First-principles data

formula	symmetry	method	result
SrIrGaAl₃	Pmma, No. 51	DFT-r2SCAN	shear modulus 49.0 GPa; Young's modulus 119 GPa; Poisson ratio 0.22; density 6.04 g/cm³; hydrostatic bulk modulus 68.5 GPa; universal anisotropy index 0.57
Hf₂Nb₄SnC₂P₃	P6̄m2, No. 187	DFT-r2SCAN	shear modulus 117 GPa; Young's modulus 289 GPa
Cr3Si-type Mo₃Sn	-	DFT-r2SCAN	shear modulus 112 GPa; Young's modulus 288 GPa
Ca₂PtIn₆	P3̄m1, No. 164	DFT-r2SCAN	shear modulus 14.8 GPa; Young's modulus 40.9 GPa; Poisson ratio 0.38; density 7.18 g/cm³; hydrostatic bulk modulus 57.1 GPa; universal anisotropy index 0.55
Ag2Cu3F8	C2/m	DFT-r2SCAN	shear modulus 7.7 GPa; Young's modulus 21.8 GPa; Poisson ratio 0.41; density 5.21 g/cm³; hydrostatic bulk modulus 30.6 GPa; universal anisotropy index 12
Mg₅Ni₉P₇	P6̄, No. 174	DFT-r2SCAN	shear modulus 62.1 GPa; Young's modulus 163 GPa; Poisson ratio 0.31; density 5.36 g/cm³; hydrostatic bulk modulus 144 GPa; universal anisotropy index 0.11
Y5Sc5Si6	Amm2	DFT-r2SCAN	shear modulus 65.4 GPa; Young's modulus 155 GPa; Poisson ratio 0.19; density 3.95 g/cm³; hydrostatic bulk modulus 81.7 GPa; universal anisotropy index 0.11
SrGaAl	P6̄m2, No. 187	DFT-r2SCAN	shear modulus 33.8 GPa; Young's modulus 81.4 GPa; Poisson ratio 0.20; density 3.81 g/cm³; hydrostatic bulk modulus 44.3 GPa; universal anisotropy index 0.25
LiZn8Zr9N18	P3m1	DFT-r2SCAN	shear modulus 81 GPa; Young's modulus 211 GPa
La₂RuSn₄	Amm2, No. 38	DFT-r2SCAN	shear modulus 28.8 GPa; Young's modulus 75.8 GPa; Poisson ratio 0.32; density 7.49 g/cm³; hydrostatic bulk modulus 68.5 GPa; universal anisotropy index 0.33
LaYCo₂O₆	Pmc2₁, No. 26	r2SCAN+U	shear modulus 108 GPa; Young's modulus 276 GPa; Poisson ratio 0.28; density 6.86 g/cm³; hydrostatic bulk modulus 203 GPa; universal anisotropy index 0.19
Ta4FeRh	P4/mcc	DFT-r2SCAN	shear modulus 67.4 GPa; Young's modulus 184 GPa; Poisson ratio 0.36; density 15 g/cm³; hydrostatic bulk modulus 223 GPa; universal anisotropy index 0.28